Compound, Space group, Functional, Total spin moment per formula unit [μB]
C15 Zn2Zr, Fd-3m, optB88-vdW, 0.84